Calculated properties

HSE run on MnFeTi(PO4)3 (R3c) finished: theoretical min. direct gap = 3.67 eV
r²SCAN run on GaRbCs2O3 (C2/m) finished: theoretical min. direct gap = 3.30 eV
HSE06+D3 run on C22H4O2F8 (P-1) finished: theoretical min. direct gap = 2.90 eV, theoretical density = 1.90 g/cc, signed distance to the hull of all other phases (positive above) = 306 meV/atom
HSE run on LiZn2InS4 (I-42m) finished: theoretical min. direct gap = 3.23 eV, theoretical band gap in the presence of spin-orbit coupling = 3.21 eV
HSE run on VSnTlF6 (P1) finished: theoretical min. direct gap = 3.58 eV, theoretical band gap in the presence of spin-orbit coupling = 3.47 eV
HSE run on TcAcBaN4 (P21/m) finished: theoretical min. direct gap = 2.92 eV, theoretical band gap in the presence of spin-orbit coupling = 2.77 eV, theoretical min. direct gap (incl. SOC) = 2.90 eV
HSE run on CuCaF4 (I4/mcm) finished: theoretical min. direct gap = 5.67 eV
HSE run on Ca2PI (R-3m) finished: theoretical min. direct gap = 2.74 eV